Computed values

According to PBEsol, monoclinic In4Al2NSb5 (space group No. 6) has a mean atomic volume of 28.8 Å³/atom.